Calculated properties

Crystal  Symmetry  System  Theory  Remark  Average lattice thermal conductivity at room temperature (r2SCAN+rVV10) [W/m-K]  Minimum principal component of κ_ph(300 K) from the BTE at the r²SCAN level [W/m-K]  κ_ph anisotropy ratio (max/min, 300 K, r2SCAN-BTE)  Mean relative phonon linewidth at room temperature (BTE, r2SCAN) [%]  off-diagonal share of the lattice thermal conductivity at room temperature from r2SCAN Boltzmann transport [%]
Cd3ZnS4  No. 121  temperature: 300  Boltzmann equation in r2SCAN+rVV10  -  8.12  7.53  1.12  0.88  1.18
CdGa2SnAs4  I-4  temperature: 300  Boltzmann equation in r2SCAN+rVV10  -  11.9  10.92  1.13  0.92  0.73
PtGa2Te4  No. 87  temperature: 300  Boltzmann equation in r2SCAN+rVV10  relaxed again to a volume 8% larger than its try's  7.1  6.35  1.17  0.73  0.61
KLiMgSiS4  No. 82  temperature: 300  Boltzmann equation in r2SCAN+rVV10  -  2.91  1.88  1.82  2.20  8.00